Computed values

When Na5SbO5 [C2] is calculated with r²SCAN, the formation energy from the elements is -1.7 eV atom⁻¹. When La5AgS8 [I-4] (+0.8% biaxial strain in the (100) plane) is calculated with r²SCAN (remark: doubtful), the reciprocal of the direction-averaged inverse hole effective mass is 1.115 mₑ. When CaMg3SiN4 [I41/a] is calculated with r²SCAN, the hole eff. mass (ab plane) is 3.3 mₑ and the c-axis hole mass mh,c is 5.5 mₑ. When GeAsSe [#12] (600 K) is calculated with r2SCAN+rVV10, the phonon frequency below which 50% of the heat is carried for a grain size of 100 nm is 59 1/cm and the phonon frequency below which 90% of the heat is carried for a grain size of 100 nm is 117 1/cm. When RbClF2 [P63/mmc] is calculated with r²SCAN, the electron density-of-states effective mass is 1.6 mₑ, the effective density of states in the conduction band at 300 K is 5.3e+19 per cm³, the energy separation to the next conduction band is 0.40 eV, the effective mass (holes) is 7.5 mₑ, the density-of-states mass md* for holes is 11 mₑ and the Nv at 300 K is 9e+20 per cm³. When PdAu5Zn8 [I-4] is calculated with r²SCAN, the DOS at the Fermi level is 0.29 per eV per atom. When the (10-2) surface plane of Cs2Mn(SO4)2·6H2O [#14] (terminated by H over H and H, from the bulk band edges) is calculated with HSE, the VBM depth below vacuum is 5.9 eV. When RuNb3S6 [#182] is calculated with r²SCAN, the absolute value of the nuclear quadrupole coupling constant of sulfur is 8.06 MHz and the highest nuclear quadrupole resonance frequency of sulfur is 4.05 MHz. We ran r²SCAN on Ti2ZnSn [#139] and found that its imaginary dielectric function ε2 (interband only) at 3 eV is 12 and its imaginary dielectric function ε2 (interband only) at 5 eV is 16. We ran PBEsol + SOC on ordered IrGa0.5Al0.5 [#123] and found that its plasma energy ħω_p is 4.3 eV, its root-mean-square Fermi velocity is 0.63 ×10⁶ m/s, its spin-summed Fermi-level DOS is 0.25 per eV per atom, its λep is 0.19, its transport electron-phonon coupling constant is 0.18 and its λtr-weighted median phonon energy is 11 meV. We ran r2SCAN+U on Co2(OH)3Br [C2/m] (at 300 K) and found that its lattice thermal conductivity along the a axis is 5.4 W m⁻¹ K⁻¹, its lattice thermal conductivity κl in the b direction is 3.8 W m⁻¹ K⁻¹ and its κL along c is 4.8 W m⁻¹ K⁻¹. We ran r²SCAN on Tl2PuF6 [#136] and found that its volumetric mass density is 6.23 g/cm^3. When spinel AgInCr4S8 is calculated with r²SCAN, the Ag-projected ⟨ωph⟩ is 92 1/cm, the In-projected ⟨ωph⟩ is 130 1/cm, the Cr-projected ⟨ωph⟩ is 234 1/cm and the S-projected ⟨ωph⟩ is 272 1/cm. When ScAlB4 [P6/mmm] is calculated with r²SCAN, the V/N is 9 Å³/atom. When the (11-1) surface of Cs3NaPt2(CN)8·3H2O [C2/c] (ending in N over N and C, from the bulk band edges) is calculated with r2SCAN+rVV10, the VBM depth below vacuum is 5.8 eV. We ran r²SCAN on Sr2CaSn8 [#12] and found that its unscreened Drude plasma frequency ħω_p is 3.16 eV, its minimum unscreened ħω_p over polarizations is 2.73 eV, its lowest plasmon energy is 12.52 eV, its −ε′/ε″ (633 nm) is 0.07, its solar absorptance αs (opaque) is 41 % and its visible light transmittance of a 10 nm film is 20 %.